[DFT-r2SCAN] Hf4AuAlN2 [P-6m2]: electrons per atom (filled shells, N 2p) = 4.0, band centre from the Fermi level (filled shells, N 2p) = -5.67 eV
[DFT-r2SCAN] RhZnGe [I4/mmm]: electrons per atom (filled shells, Ge 4p) = 2.6, band centre from the Fermi level (filled shells, Ge 4p) = -4.42 eV